First-principles data

formula; symmetry; functional; band gap by QSGW with the vertex [eV]; least direct gap by QSGW with the vertex [eV]
KBaBi; P63/mmc, No. 194; QSGW with the vertex; 0.60; 0.60